{"formula": "BiSbSe3", "sg": "R3m, rhombohedral", "xc": "LDA", "volume of the unit cell (hexagonal axes) [Å³]": 395.2, "number of formula units Z": 3}
{"formula": "ZnCd2SSe2", "sg": "I-4m2, tetragonal", "xc": "MACE-MPA-0 (machine-learned potential)", "volume of the unit cell [Å³]": 319.8, "number of formula units Z": 2}